Simulation summary

## nickel orthosilicate spinel
r2SCAN results
energy gain of the most stable altermagnetic configuration over the lowest non-altermagnetic one: -16.5 meV per magnetic atom